| Crystal | Space group | System | experiment | Theory | Remark | CBM depth below vacuum [eV] |
|---|---|---|---|---|---|---|
| La2MgTiO6 | P21/c | (10-1) surface, ending in O over O and O, from the bulk band edges | - | r2SCAN | - | 2.63 |
| orthorhombic Bi1 O3 Y1 | Pnma, #62 | (010) face, top layer a half-occupied layer of BiO, then O, from the bulk band edges | - | r2SCAN | - | 1.53 |
| trigonal Ba1 Mg2 Sb2 | P-3m1, #164 | (0001) face, top layer Mg, then Sb, from the bulk band edges | - | r2SCAN+rVV10 | - | 2.98 |
| monoclinic La4 N2 S1 Se2 | C2/m, #12 | (001) face, top layer Se, then La, from the bulk band edges | - | HSE06 | - | 3.98 |
| hexagonal Be1 O1 | P6<sub>3</sub>/m, #176 | (0001) face, top layer Be1 O1, then Be1 O1, from the bulk band edges | Be1 O1 (P63mc): surface electron affinity 1.5 eV | HSE06 | - | 0.21 |
| trigonal O8 P2 W1 | P-3m1, #164 | ultrathin sheet, 1L | - | PBEsol | - | 8.03 |
| Al2Se3 | - | (110) film, about 7 Å thick | - | PBEsol | - | 3.95 |
| MgSc<sub>2</sub>Se<sub>4</sub> spinel | - | (100) face, top layer a half-occupied layer of Mg, then 2 Se, from the bulk band edges | - | r2SCAN | - | 4.33 |
| monoclinic ordered ZnSiAs<sub>1.5</sub>P<sub>0.5</sub> | C2, #5 | (11-1) face, top layer ZnSiAsP, then ZnAs, from the bulk band edges | - | HSE06 | - | 3.69 |
| P1 S4 Sc1 | - | tin at the scandium position in a sheet, site fraction 1/6 | - | r2SCAN+rVV10 | - | 5.54 |
| orthorhombic Ca4 Mn2 O7 | Cmce, #64 | (201) face, top layer CaO, then 2 O, Ca, Mn and O, from the bulk band edges | - | r2SCAN+U | - | 1.29 |
| CsN3O4 | Pca21 | (010) surface, ending in O over N, from the bulk band edges | - | HSE06 | - | 3.21 |
| RhTeBr | - | sheet | - | mTASK | - | 3.74 |
| triclinic ordered Hf<sub>0.875</sub>Zr<sub>0.125</sub>O<sub>2</sub> | P-1, #2 | (001) face, top layer 2 O, then HfZr, from the bulk band edges | - | HSE06 | - | 1.99 |
| rhombohedral Ba2 F1 N1 | R-3m, #166 | (0001) face, top layer a half-occupied layer of F, then Ba, from the bulk band edges | - | HSE06 | - | 1.38 |
| rhombohedral Ho7 I12 Pt1 | R-3, #148 | (10-10) face, top layer I, then I, I, Ho, I, Ho, I, I, Ho and HoPt, from the bulk band edges | - | r2SCAN+rVV10 | 4f levels left out | 3.50 |
| hexagonal Ni1 O2 | P6<sub>3</sub>mc, #186 | ultrathin sheet, 3-layer slab | - | LDA | - | 7.20 |
| monoclinic Ca3 Ir1 O6 Sr1 | C2, #5 | (11-1) face, top layer Sr, then CaO<sub>2</sub>, from the bulk band edges | - | HSE06 | - | 1.93 |
| Cd2Mn3O8 | C2/m | (110) surface, ending in O over O and Cd, from the bulk band edges | - | r2SCAN+U | - | 4.69 |
| orthorhombic Cu1 O3 Y1 | Pnma, #62 | (010) face, top layer a half-occupied layer of Cu, then O, from the bulk band edges | - | r2SCAN | - | 6.86 |
| tetragonal As2 O1 Sr4 | I4/mmm, #139 | (001) face, top layer Sr, then As, from the bulk band edges | - | r2SCAN+rVV10 | - | 2.06 |
| ScTlGeBr6 | P312 | (11-20) surface, 14.0 Å film | - | LDA | - | 4.00 |
| triclinic Cu1 Nd1 O8 W2 | P-1, #2 | (-111) face, top layer O, then O, from the bulk band edges | - | r2SCAN | 4f levels left out | 4.36 |
| Ba2YFe3O8 | P4/mmm | (101) surface, ending in half a plane of O over O and BaFe, from the bulk band edges | - | HSE06 | - | 2.06 |
| rhombohedral Fe1 O6 Sr3 Y1 | R-3c, #167 | (10-11) face, top layer a half-occupied layer of Fe, then O, from the bulk band edges | - | r2SCAN+U | - | 2.42 |
| rhombohedral In1 Na1 S2 | R-3m, #166 | (01-12) face, top layer S, then NaIn, from the bulk band edges | - | HSE06 | - | 4.41 |
| Cu2GaBSe4 | I-4 | (101) surface, ending in Cu over Se, from the bulk band edges | - | r2SCAN | - | 3.70 |
| MnFe3O5 | Cmcm | (001) surface, ending in O over Fe, from the bulk band edges | - | HSE06 | - | 3.78 |
| Ag2Ga2TeSe3 | C2 | (20-1) surface, ending in Se over Ga, from the bulk band edges | - | HSE06 | - | 4.49 |
| monoclinic Ag1 Cu1 Te3 Zr1 | C2/m, #12 | (100) face, top layer Cu, then Te, from the bulk band edges | - | r2SCAN+rVV10 | - | 4.42 |
| LiSrP | P63/mmc | (10-10) surface, ending in Li (out of LiP) over P (out of LiP) and 2 Sr, from the bulk band edges | - | HSE06 | - | 1.24 |
| triclinic Cu3 La8 O16 | P1, #1 | (01-1) face, top layer La, then O and O, from the bulk band edges | - | r2SCAN | - | 3.10 |